r²SCAN gives KRhHF6 (P1) a unit cell volume (9 atoms) of 122.0 Å³.
r²SCAN gives PbSn2O6 (Pbcn) a unit cell volume (36 atoms) of 448.6 Å³ and a volume per atom of 12.46 Å³.
vdW-DF3-opt1 gives CaLaPtSi (Pm) a unit cell volume (Z = 2) of 194.7 Å³.
LDA gives NbIrAl2 (P4/mmm) a unit cell volume of 58.23 Å³, a number of formula units Z of 1 and a volume per atom of 14.56 Å³.
PBE gives Cs2InAlH6 (Fm-3m) a unit cell volume of 703.1 Å³ and a number of atoms in the cell of 40.
r2SCAN+rVV10 gives monoclinic NbTe2 (C2/m) a unit cell volume (Z = 6) of 479.5 Å³ and a volume per atom of 26.64 Å³.
PBEsol gives NaMoSO (R3m) a unit cell volume (hexagonal axes) of 160.6 Å³ and a number of formula units Z of 3.
r2SCAN+rVV10 predicts that Hf3S5 (I41/a) has a unit cell volume (128 atoms) of 2624 Å³.
PBE predicts that LiZnP (F-43m) has a unit cell volume (12 atoms) of 190.4 Å³.
optB88-vdW predicts that tetragonal pentamolybdenum trisilicide has a unit cell volume of 464.0 Å³ and a number of formula units Z of 4.
r2SCAN+D3(BJ) gives Nb5VMo6Si4 (C2) a unit cell volume (Z = 2) of 479.1 Å³.
r2SCAN+rVV10 gives BiInTe3 (R3m) a unit cell volume (hexagonal axes) of 549.3 Å³ and a number of atoms in the cell of 15.
HSE06 gives BaZrHf2O7 (C2) a unit cell volume (Z = 2) of 291.1 Å³ and a volume per atom of 13.23 Å³.
r²SCAN gives ScZrTc3Ru (P63mc) a unit cell volume of 200.3 Å³ and a number of atoms in the cell of 12.
PBEsol gives Mg2Zn3S5 (C2) a unit cell volume of 410.2 Å³ and a number of formula units Z of 2.
r²SCAN predicts that BaIr2Zn (R-3m) has a unit cell volume (hexagonal axes) of 289.2 Å³, a number of formula units Z of 3 and a volume per atom of 24.10 Å³.